Calculated properties

PBEsol predicts that cubic barium stannate has a volume of the conventional unit cell of 73.57 Å³ and a number of atoms in the cell of 5.
r²SCAN predicts that BaZn(BO3)F (P-6) has a volume of the conventional unit cell (7 atoms) of 95.27 Å³.